Formula; Symmetry; Case; Method; E_form [eV/atom]
anti-Ruddlesden–Popper Ca4As2O; I4/mmm; -; r2SCAN+rVV10; -1.98
CaPdAlSi2; I-4m2; -; HSE06 hybrid DFT; -0.68
Pd5AgSn2; Pbam; -; r2SCAN meta-GGA; -0.42
V4Mo5Cr; P4/mmm; -; r2SCAN meta-GGA; -0.08
La3CoCu; P-1; -; r2SCAN meta-GGA; -0.04
Au13Zn3; P4mm; -; r2SCAN meta-GGA; -0.10
Gd8Rh5C12; C2/m; -; r2SCAN meta-GGA; -0.45
Ag2CdSnSe3Te; Amm2; -; r2SCAN meta-GGA; -0.33
K3Pr(PO4)2; P21/m; -; r2SCAN meta-GGA; -2.80
LaBrClI; Pm; 1 + 1 superlattice; HSE06 hybrid DFT; -2.25
Sr2LaAlO5; P21/m; no spin; r2SCAN+U; -3.42
B2CO; Amm2; -; r2SCAN meta-GGA; -0.99